Computed values

crystal, space group, functional, remark, result
MgHg₂Te₃, "Cc, no. 9", r2SCAN meta-GGA, -, magnetic moment 0.00 μB/formula unit
BaYO(BO₃), "P2₁/c, no. 14", HSE06 hybrid DFT, -, magnetic moment per formula unit 0.00 μB
La₅Si₂Te₂, "Cmce, no. 64", r2SCAN+rVV10, -, total spin moment 0.00 μB per formula unit
Ag₃Pb₂Cl₇, "Cmc2₁, no. 36", r2SCAN+rVV10, -, magnetic moment 0.00 μB per formula unit
MgFe₂O₃, "C2/m, no. 12", r2SCAN meta-GGA, another spin order may be lower, total spin moment 8.00 μB/formula unit
Li₃GeBO₅, "P2₁/c, no. 14", B3LYP, -, total magnetic moment 0.00 μB per formula unit
Fe2CoPt2Ni, P4mm, HSE06 hybrid DFT, doubtful: the cell isn't fully relaxed; another spin order may be lower, net moment m per formula unit 10.34 μB
ZrTaN, "P3m1, no. 156", r2SCAN meta-GGA, -, total magnetization 0.00 μB per formula unit
K₂PdC₂, "P-3m1, no. 164", r2SCAN+rVV10, -, net moment per formula unit 0.00 μB
La₈Ti₈Sb₇AsO₄₈, "P312, no. 149", HSE06 hybrid DFT, -, magnetic moment 0.00 μB/formula unit
half-Heusler MgAuSn, -, GGA-PBE, -, total spin moment 0.00 μB per formula unit
Sc3V15C13, P2/m, r2SCAN meta-GGA, -, magnetic moment 0.00 μB/formula unit
BaTe₂O₇, "C2/c, no. 15", r2SCAN meta-GGA, -, net magnetic moment 0.00 μB/formula unit
NbCrCo, "Imma, no. 74", r2SCAN meta-GGA, -, total magnetic moment per formula unit 0.00 μB
YbPt, "Pnma, no. 62", r2SCAN meta-GGA, -, total spin moment 0.00 μB/formula unit
Sc₂Zr₅O₁₃, "P1, no. 1", r2SCAN meta-GGA, -, net magnetic moment 0.00 μB/formula unit
ErRh3Si2, Imma, r2SCAN meta-GGA, 4f moments left out, magnetic moment per formula unit 0.00 μB
lutetium trihydride, "P6₃/mmc, no. 194", r2SCAN+rVV10, -, magnetic moment per formula unit 0.00 μB
Ni₅Ti(PO₄)₆, "R3, no. 146", r2SCAN+U, -, net magnetic moment 2.00 μB per formula unit
Y₂Hf₂N₃, "R-3m, no. 166", r2SCAN meta-GGA, the magnetic order is undecided, net moment per formula unit 0.52 μB
NaLi2Cu3Ir2O12, Pn-3, r2SCAN+U, -, net magnetic moment 0.00 μB/formula unit
NiSiN2, P42/mmc, r2SCAN meta-GGA, -, net magnetic moment 0.00 μB/formula unit
Ag₁₆In₈Al₈OSe₃₁, "P1, no. 1", r2SCAN meta-GGA, -, magnetic moment per formula unit 0.00 μB
Ti2AlB2N2, R-3m, r2SCAN meta-GGA, -, magnetic moment 0.00 μB/formula unit